Calculated properties

- 6H-ZnS: r2SCAN volume of the conventional unit cell 234.9 Å³, number of atoms in the cell 12, volume per atom 19.57 Å³